DFT results

Formula, Symmetry, System, Functional, Remark, Result
amorphous Si43Y34Al23 oxide, -, -, a learned potential, -, mass density ρ_m 3.445 g/cm^3; number density of atoms 74.169 atoms/nm³; average cation CN 4.935
Cs₂NaScP₂, #72, at a temperature of 600 K, r²SCAN+rVV10, -, a-axis lattice thermal conductivity of a single 100 nm grain 0.75 W/(m·K); intragrain lattice thermal conductivity along b for a grain size of 100 nm 0.40 W/(m·K); lattice thermal conductivity along the c axis within a single 100 nm grain 1.2 W/(m·K)
Cu2ZnSiTeS3, Cm, "Pm on Cu's site, in the growth that favours it most", r²SCAN with HSE06 band edges, further charges may be stable, E_form (E_F at midgap) 3.48 eV
MgCd₃ZnTe₅, #8, "neutral Zn-on-Cd antisite defect (site 1 of 3), simulation box of 30 atoms", r2SCAN meta-GGA, -, average outward breathing displacement of the defect's nearest neighbours -0.145 angstrom; maximum host-atom displacement 0.175 angstrom
CuPt2O3, Ama2, -, r2SCAN meta-GGA, -, magnetic moment per atom 0.00 μB per atom
Hf₂MoCd, #123, -, MACE-MPA-0 (machine-learned potential), -, formation enthalpy -0.12 eV per atom
HfO₂ (110) (Fm3̄m) with a GeO₂ (110) (P4₂/mnm) overlayer, -, -, r²SCAN+rVV10, -, W_sep 1.68 J/m²; shortest interatomic distance across the interface 1.78 angstrom; interfacial dipole energy 2.92 eV
SrBiO₃, #15, -, r2SCAN meta-GGA, -, "wavenumber of the most intense infrared band 416 cm-1; IR intensity of the most intense mode 709 km/mol; total infrared absorption intensity 5014 km/mol; ω_LO,max 587 cm-1"
La₄O₄Se₂S, #38, at a temperature of 300 K, r2SCAN meta-GGA, -, wavenumber below which modes carry 50% of the heat in a polycrystal with 100 nm grains 76 cm-1; wavenumber below which modes carry 90% of the heat in a polycrystal with 100 nm grains 336 cm-1
Rb₂PbNiBr₆, #225, -, r²SCAN+U+rVV10, -, formation enthalpy -1.28 eV per atom
chalcopyrite MgSiP₂, -, "substitutional Li impurity at the Mg site, in the growth regime where the defect forms most readily", r²SCAN with HSE06 band edges, further charges may be stable, "E_f(q = +1, E_F = E_VBM) 1.75 eV; E_f(q = 0, E_F = E_VBM) 1.19 eV; E_f(q = -1, E_F = E_VBM) 1.65 eV"
Ag₃IrBr₂Cl₆, #12, -, HSE06 hybrid DFT, -, max abs(m) in Ir atomic spheres 0.27 Bohr magnetons; max abs(m) in Ag atomic spheres 0.24 Bohr magnetons; max abs(m) in Br atomic spheres 0.23 Bohr magnetons
Sc2AuZnSi2, P-6m2, -, SevenNet-0 (machine-learned potential), without LO-TO splitting, top zone-centre optical mode 329 cm-1
LaAsO₃ (101̄) surface, #11, "As termination above 2 O, from the bulk band edges", HSE06 hybrid DFT, -, E_vac − E_CBM 2.31 eV
NdOCl, P4/nmm, "interstitial Nd, in the growth that favours it most", r²SCAN with HSE06 band edges, -, "E_f(q = -3, E_F = E_VBM) 23.70 eV"
VCu, #123, -, RPA@PBEsol, doubtful: it includes the strain energy of another functional's geometry, formation enthalpy 0.15 eV per atom
LaMnSbO (110) surface, #129, a half-occupied layer of MnO termination above LaSb, r2SCAN meta-GGA, -, vertical relaxation of surface manganese (negative towards the centre of the slab) -0.12 angstrom; vertical relaxation of surface oxygen (negative towards the centre of the slab) -0.40 angstrom
Si-I, -, "interstitial Si, in the growth regime where the defect forms most readily", r²SCAN with HSE06 band edges, further charges may be stable, "E_f(q = +2, E_F = E_VBM) 2.71 eV; E_f(q = +1, E_F = E_VBM) 3.46 eV; E_f(q = 0, E_F = E_VBM) 4.08 eV; E_f(q = -1, E_F = E_VBM) 5.19 eV; E_f(q = -2, E_F = E_VBM) 6.94 eV"
Mg₂PdPt₉, #123, -, r2SCAN meta-GGA, -, "intraband plasma frequency 4.58 eV; v_F,rms 3.77 ×10⁵ m/s; figure of merit ρ_0λ 9.69 ×10⁻¹⁶ Ω m²; lowest free-carrier plasma energy 4.17 eV; ω_p,max 4.77 eV; ρλ product along the best axis 9.08 ×10⁻¹⁶ Ω m²"
YbAuBi, #186, -, r²SCAN+rVV10, -, E_F-referenced center of mass of the occupied Bi 6s partial DOS -12.00 eV; Bi 6p orbital occupancy per atom 3.6; E_F-referenced center of mass of the occupied Bi 6p partial DOS -3.68 eV
Hf₂MnZn₆, #164, -, r2SCAN meta-GGA, -, nearest-neighbour Mn–Zn distance 2.49 angstrom; nearest-neighbour Hf–Zn distance 2.93 angstrom
Sc₆O, #162, at 1 gigapascals, DFT (PBEsol), -, minimum optical phonon frequency ω_min at the Γ point (imaginary modes negative) 154.4 cm-1
Pt2AgIn, P4/mmm, -, r2SCAN meta-GGA, -, "bare Drude plasma energy 4.69 eV; minimum principal-axis bare plasma energy ħω_p,min 4.18 eV; lowest plasmon excitation energy 20.32 eV; Q_LSP (−ε′/ε″) at 633 nm 0.29; solar absorptivity of the opaque material 37 %; daylight transmittance of a 10 nm film 25 %"
chalcopyrite MgSiAs₂, -, -, DFT (PBEsol), -, formation enthalpy -0.29 eV per atom